Simulation summary

| crystal | space group | case | method | result |
|---|---|---|---|---|
| tetragonal V-Cr-Co compound V₅Cr₄Co | P4/mmm, #123 | - | r2SCAN | mean Bader charge on vanadium atoms 0.55 e; mean Bader charge on chromium atoms -0.44 e; mean Bader charge on cobalt atoms -1.00 e |
| orthorhombic TlRh₂O₄ (thallium rhodium oxide) | Pmmn, #59 | (0 1 0)-oriented surface | r2SCAN | E_surf 0.19 J m-2 |